DFT results

Q: What does r2SCAN meta-GGA give for CaAs2O6 [P63/mcm] (at 300 K)?
A: The a-axis κph within one 100 nm crystallite is 14 W/m-K, the lattice thermal conductivity along the b axis within a single 100 nm grain is 14 W/m-K and the c-axis lattice thermal conductivity of a single 100 nm grain is 5.2 W/m-K.

Q: What does r2SCAN meta-GGA give for AgZrSi2O7 [C2, #5] (absolute temperature 300 K)?
A: The a-axis κph within one 100 nm crystallite is 1.9 W/m-K, the lattice thermal conductivity along the b axis within a single 100 nm grain is 1.7 W/m-K and the c-axis lattice thermal conductivity of a single 100 nm grain is 2.0 W/m-K.